First-principles data

Cu₃MgAs₄O₁₄ in P1, #1 was studied in r2SCAN+U, where its volume of the conventional unit cell (22 atoms) equals 275.2 Å³ and its volume per atom equals 12.51 Å³.
Within PET-OMAD-S (machine-learned potential), chalcopyrite copper gallium telluride is found to have a volume of the conventional unit cell (16 atoms) of 430.8 Å³.
Within PBEsol, RuCoZnGe in F-43m is found to have a volume of the conventional unit cell of 197.5 Å³ and a number of atoms in the cell of 16.
V₇Ir intermetallic in Im3̄m, #229 was studied in r2SCAN, where its volume of the conventional unit cell equals 211.5 Å³ and its number of formula units Z equals 2.
Within PBE, Y₃NTe₃ in P6̄2m, #189 is found to have a volume of the conventional unit cell of 200.2 Å³ and a number of formula units Z of 1.
Within r2SCAN, Ta₅Zn₃ intermetallic in I4/mcm, #140 is found to have a volume of the conventional unit cell of 524.5 Å³ and a number of formula units Z of 4.
CoNiCu₁₀ intermetallic in C2/m, #12 was studied in LDA, where its volume of the conventional unit cell (24 atoms) equals 255.4 Å³ and its volume per atom equals 10.64 Å³.
Within r2SCAN, clinohedrite (CaZnSiO₄·H₂O) is found to have a volume of the conventional unit cell (40 atoms) of 427.2 Å³.
Within MS1, NbRh3 in Pm-3m is found to have a volume of the conventional unit cell of 57.33 Å³ and a number of atoms in the cell of 4.
Co2TeO3 in C2/c was studied in r2SCAN+U, where its volume of the conventional unit cell equals 337.0 Å³ and its number of atoms in the cell equals 24.
lithium lanthanum ruthenium oxide (LiLa₂RuO₆) in C2/m, #12 was studied in PBEsol (remark: not the ground state), where its volume of the conventional unit cell equals 236.7 Å³ and its number of formula units Z equals 2.
Within r2SCAN, ThMgAg₂Pb₂ intermetallic in Pmn2₁, #31 is found to have a volume of the conventional unit cell (Z = 2) of 303.1 Å³ and a volume per atom of 25.26 Å³.